Simulation summary

HgMnSe2 in R-3m | r2SCAN+rVV10 | atomic volume 23.0 Å³/atom
Ba2GeS5 in Cm | r2SCAN+rVV10 | band center ε_3p − E_VBM of occupied S states -2.49 eV
Cu5Cr2O10 in P-1 | r2SCAN+U | logarithmic volume derivative of the magnetic moment -1.45 | modulus of hydrostatic compression 60.6 GPa
CCa2Mo2Si2 in No. 12 | r2SCAN meta-GGA | electric field gradient V_zz at Ca -0.25 ×10²¹ V/m² | η_Q(Ca) 0.45 | absolute value of the nuclear quadrupole coupling constant of calcium 0.249 MHz | highest-frequency Ca NQR line 0.052 MHz | electric field gradient V_zz at Mo -6.89 ×10²¹ V/m² | η_Q(Mo) 0.28